First-principles data

According to a learned potential, harmonic, on a structure that the potential relaxed and DFT didn't, Sr2Y5As4 (space group P-3m1) (element: Sr) has an upper-to-lower edge frequency ratio of the lowest phonon band gap (machine-learning potential, 1 if no gap) of 1, a MLIP zero-point energy E_ZPE of 25.6 meV per atom, a vibrational contribution to the entropy at T = 298 K (ML potential) of 419 J/(mol K) and a MLIP-predicted mean strontium phonon frequency of 77 1/cm.
At the PET-MAD, harmonic (on a structure that the potential relaxed and DFT didn't) level, Na2BiCuBr6 (space group R3, rhombohedral) shows an upper-to-lower edge frequency ratio of the lowest phonon band gap (machine-learning potential, 1 if no gap) of 1.22, a MLIP zero-point energy E_ZPE of 18.8 meV per atom, a vibrational contribution to the entropy at T = 298 K (ML potential) of 476 J/(mol K) and a harmonic phonon heat capacity at 298 K calculated with a machine-learned potential of 243 J/(mol K).
At the PET-OMAD-S (machine-learned potential) level, SrCu2Si2 (space group I4/mmm, tetragonal) shows a frequency of the lowest Γ-point optical mode (negative values denote imaginary frequencies) of 92.44 1/cm, a directionally averaged linear coefficient of thermal expansion (CTE) at 300 K of 15.52 ppm/°C, a Grüneisen parameter at 300 K of 1.764, a C_p at 300 K of 117.65 J/(mol K) and a third-law entropy at 298.15 K of 153.15 J/(mol K).
According to DFT-PBEsol, B2 MgAg has a directionally averaged linear coefficient of thermal expansion (CTE) at 300 K of 20.67 ppm/°C, a Grüneisen parameter at 300 K of 2.021, a C_p at 300 K of 49.44 J/(mol K) and a third-law entropy at 298.15 K of 75.78 J/(mol K). In the lab, it shows a linear thermal expansion coefficient of 21 10⁻⁶/K (293 K) and a heat capacity of 48.8 J/(mol K) (290 to 373 K, mean over 17-100 C).
At the PBEsol, quasi-harmonic to first order, at constant pressure, with the electrons' part, if any level, Sc2Pd6H (space group P4/mmm, tetragonal) shows an isobaric heat capacity C_p at 300 K (PBEsol) of 214.2 J/(mol K).
At the DFT-PBEsol level, CaNi2P2 (space group I4/mmm, tetragonal) shows a frequency of the lowest Γ-point optical mode (negative values denote imaginary frequencies) of 141.4 1/cm, a directionally averaged linear coefficient of thermal expansion (CTE) at 300 K of 12.81 ppm/°C, a Grüneisen parameter at 300 K of 1.864, a C_p at 300 K of 115.25 J/(mol K) and a third-law entropy at 298.15 K of 129.40 J/(mol K).
According to PET-OMat, quasi-harmonic to first order, at constant pressure (on a structure that the potential relaxed and DFT didn't), FeRuO4 (space group Cmmm) has a molar heat capacity C_p at 300 K using a machine-learning force field of 117.0 J/(mol K).
According to PET-MAD, anharmonic (SCPH), at 300 K, on a structure that the potential relaxed and DFT didn't, CaSn (space group Cmcm, orthorhombic) (temperature: 300) has a volume at 300 K from SCPH with a machine-learned potential of 30.79 Å^3/atom and a SCPH vibrational entropy S_vib at 300 K (MLIP) of 79.8 J/(mol K). When it is measured, the standard entropy is 70.7 J/(mol K) (298 K).